| compound | theory | unit-cell volume (12 atoms) [Å³] |
|---|---|---|
| pyrite-type ruthenium ditelluride | LDA | 255.9 |